- Ca₂CePuN₄ (space group #10): r2SCAN hole effective mass at 10° from the c axis 0.63 m0, mh* along b 0.95 m0, hole eff. mass (10° from bc-plane normal) 3.3 m0